First-principles data

orthorhombic Y<sub>2</sub>WN<sub>4</sub> [Fddd, orthorhombic] was studied in PET-MAD-S 1.6+D3(BJ) (machine-learned potential), where its mean atomic volume equals 15 Å³ per atom.